Simulation summary

crystal & space group & system & functional & result \\
\hline
Al$_{3}$Zn$_{8}$Sr$_{3}$ & Immm & - & DFT-r2SCAN & computed band gap 0.00 eV \\
Bi$_{2}$La$_{4}$O$_{9}$ & P1 & vacancy on the O sublattice, site at 0.17 0.6 0.58, multiplicity 1, Wyckoff letter a & r²SCAN with HSE06 band edges & zero phonon line (hole capture at charge +1) 2.55 eV; relaxation energy (hole capture at charge +1) 0.69 eV; mean phonon energy (hole capture at charge +1) 50 meV; lower bound on the Huang Rhys factor (hole capture at charge +1) 13.9; classical barrier to nonradiative capture (hole capture at charge +1) 1.24 eV; emission peak if radiative (hole capture at charge +1) 1.85 eV \\